[r²SCAN] HfCuB (space group Cmcm): ωp = 4.01 eV, root mean square (RMS) electron velocity on the Fermi surface = 5.70 ×10⁵ m/s, λ × ρ0 = 18.7 ×10⁻¹⁶ Ω m², min. plasma freq. = 1.95 eV, max. plasma freq. = 4.77 eV, ρλ along the most favorable axis = 13.3 ×10⁻¹⁶ Ω m²
[r2SCAN+U] Cu2MnTi3(PO4)6 (space group P1): ωp = 0.27 eV, root mean square (RMS) electron velocity on the Fermi surface = 0.28 ×10⁵ m/s, min. plasma freq. = 0.06 eV, max. plasma freq. = 0.38 eV
[r²SCAN] Au8ZnAl2 (space group P-1): ωp = 5.68 eV, root mean square (RMS) electron velocity on the Fermi surface = 9.90 ×10⁵ m/s, λ × ρ0 = 16.1 ×10⁻¹⁶ Ω m², min. plasma freq. = 5.13 eV, max. plasma freq. = 6.11 eV, ρλ along the most favorable axis = 14.3 ×10⁻¹⁶ Ω m²
[r²SCAN] VCoP2 (space group Pmc21): ωp = 1.62 eV, root mean square (RMS) electron velocity on the Fermi surface = 2.09 ×10⁵ m/s, min. plasma freq. = 1.40 eV, max. plasma freq. = 1.97 eV
[r²SCAN] ZrAuGa (space group P-6m2): ωp = 2.28 eV, root mean square (RMS) electron velocity on the Fermi surface = 3.23 ×10⁵ m/s, λ × ρ0 = 40.0 ×10⁻¹⁶ Ω m², min. plasma freq. = 1.94 eV, max. plasma freq. = 2.44 eV, ρλ along the most favorable axis = 36.9 ×10⁻¹⁶ Ω m²
[r²SCAN] Sn2AsP (space group R-3m): ωp = 8.46 eV, root mean square (RMS) electron velocity on the Fermi surface = 14.2 ×10⁵ m/s, λ × ρ0 = 9.88 ×10⁻¹⁶ Ω m², min. plasma freq. = 8.39 eV, max. plasma freq. = 8.49 eV, ρλ along the most favorable axis = 9.85 ×10⁻¹⁶ Ω m²
[r2SCAN+rVV10] Ti5S8 (space group Cm): ωp = 1.59 eV, root mean square (RMS) electron velocity on the Fermi surface = 2.00 ×10⁵ m/s, λ × ρ0 = 43.2 ×10⁻¹⁶ Ω m², min. plasma freq. = 0.31 eV, max. plasma freq. = 2.00 eV, ρλ along the most favorable axis = 29.5 ×10⁻¹⁶ Ω m²
[r²SCAN] TiCrIrGa (space group F-43m): ωp = 0.92 eV, root mean square (RMS) electron velocity on the Fermi surface = 0.87 ×10⁵ m/s, λ × ρ0 = 54.9 ×10⁻¹⁶ Ω m²
[r²SCAN] Ca5Ga2Sn5 (space group C2/m): ωp = 3.02 eV, root mean square (RMS) electron velocity on the Fermi surface = 4.68 ×10⁵ m/s, λ × ρ0 = 27.6 ×10⁻¹⁶ Ω m², min. plasma freq. = 2.40 eV, max. plasma freq. = 3.39 eV, ρλ along the most favorable axis = 22.3 ×10⁻¹⁶ Ω m²
[r²SCAN] Mn2FeIr (space group I-4m2): ωp = 3.95 eV, root mean square (RMS) electron velocity on the Fermi surface = 4.48 ×10⁵ m/s, λ × ρ0 = 15.7 ×10⁻¹⁶ Ω m², min. plasma freq. = 3.55 eV, max. plasma freq. = 4.65 eV, ρλ along the most favorable axis = 11.8 ×10⁻¹⁶ Ω m²
[r²SCAN] BaPdIn2Sn (space group I4mm): ωp = 5.06 eV, root mean square (RMS) electron velocity on the Fermi surface = 8.09 ×10⁵ m/s, λ × ρ0 = 15.9 ×10⁻¹⁶ Ω m², min. plasma freq. = 4.64 eV, max. plasma freq. = 5.25 eV, ρλ along the most favorable axis = 14.4 ×10⁻¹⁶ Ω m²
[r2SCAN+rVV10] K6TcP4 (space group P63mc): ωp = 0.79 eV, root mean square (RMS) electron velocity on the Fermi surface = 1.19 ×10⁵ m/s, λ × ρ0 = 100 ×10⁻¹⁶ Ω m², min. plasma freq. = 0.57 eV, max. plasma freq. = 1.11 eV, ρλ along the most favorable axis = 50.1 ×10⁻¹⁶ Ω m²
[r2SCAN+U+rVV10] TlCrBr2F (space group P4/mmm): ωp = 0.89 eV, root mean square (RMS) electron velocity on the Fermi surface = 2.78 ×10⁵ m/s, λ × ρ0 = 177 ×10⁻¹⁶ Ω m², min. plasma freq. = 0.08 eV, max. plasma freq. = 1.09 eV, ρλ along the most favorable axis = 118 ×10⁻¹⁶ Ω m²
[r2SCAN+rVV10] Y6Sb5Te (space group C2/m): ωp = 3.06 eV, root mean square (RMS) electron velocity on the Fermi surface = 7.44 ×10⁵ m/s, λ × ρ0 = 39.4 ×10⁻¹⁶ Ω m², min. plasma freq. = 3.01 eV, max. plasma freq. = 3.13 eV, ρλ along the most favorable axis = 37.3 ×10⁻¹⁶ Ω m²
[r²SCAN] ScZr2Cu (space group Immm): ωp = 4.20 eV, root mean square (RMS) electron velocity on the Fermi surface = 3.94 ×10⁵ m/s, λ × ρ0 = 11.5 ×10⁻¹⁶ Ω m², min. plasma freq. = 3.22 eV, max. plasma freq. = 4.72 eV, ρλ along the most favorable axis = 9.65 ×10⁻¹⁶ Ω m²
[r²SCAN] VRhPd (space group I4mm): ωp = 4.38 eV, root mean square (RMS) electron velocity on the Fermi surface = 3.83 ×10⁵ m/s, λ × ρ0 = 10.9 ×10⁻¹⁶ Ω m², min. plasma freq. = 3.07 eV, max. plasma freq. = 4.90 eV, ρλ along the most favorable axis = 8.86 ×10⁻¹⁶ Ω m²